Q: What does DFT (r2SCAN) give for V₃IrC [Pm3̄m, #221]?
A: The net moment per formula unit is 1.44 μB.

Task: estimate the r2SCANh result for KInO₂ [R3̄m, #166].
Answer: net moment 0.00 μB/formula unit

Task: estimate the DFT (r2SCAN) result for Mn₃Fe [Immm, #71].
Answer: net magnetic moment 0.00 μB/formula unit

Task: estimate the vdW-DF3-opt2 result for Nb₂In₂CS₂ [R3̄m, #166].
Answer: magnetic moment per formula unit 0.00 μB

Q: What does DFT (r2SCAN) give for NaBaAlWO6 [P4/nmm]?
A: The total magnetic moment per formula unit is 0.00 μB.

Task: estimate the DFT (r2SCAN) result for PbTiTeO₆ [P3̄1c, #163].
Answer: total spin moment 0.00 μB per formula unit

Q: What does DFT (r2SCAN) give for TaW₂ [P4/mmm, #123]?
A: The magnetic moment per formula unit is 0.00 μB.

Q: What does DFT (r2SCAN) give for YTaSi [P4/nmm, #129]?
A: The net moment is 0.65 μB/formula unit.

Task: estimate the r2SCAN+U result for Co₂F₇ [C2/c, #15] (remark: the magnetic order is undecided).
Answer: total magnetic moment 0.00 μB/formula unit

Task: estimate the r2SCAN+rVV10 result for MgCd3Te8 [R-3].
Answer: total spin moment 0.00 μB/formula unit

Q: What does hybrid DFT (HSE06) give for barium vanadium sulfide (BaVS₃) [C222₁, #20] (remark: another spin order may be lower)?
A: The net moment is 1.0 μB/formula unit.

Task: estimate the DFT (r2SCAN) result for Mo₂Al [P3̄m1, #164].
Answer: total spin moment per formula unit 0.00 μB